First-principles data

* TlAgTe (Pnma), Te on Tl's site: r2SCAN+rVV10 with HSE06 band edges E(-1/+1) - E_VBM 0.22 eV, E_CBM - E(-1/+1) 0.87 eV
* Hf2ON2 (I4/mmm), F on O's site: HSE06 E(0/+1) - E_VBM 2.99 eV, E_CBM - E(0/+1) 0.04 eV
* Ba2Se2Te (#139), N-for-Se substitution: HSE06 E(0/+1) - E_VBM 0.24 eV, E_CBM - E(0/+1) 1.73 eV, E(-1/0) - E_VBM 0.65 eV, E_CBM - E(-1/0) 1.31 eV
* CdCsHoTe3 (#63), Mn-for-Ho substitution: DD-RSH-CAM (remark: 4f levels left out) E(-1/0) - E_VBM 0.32 eV, E_CBM - E(-1/0) 2.22 eV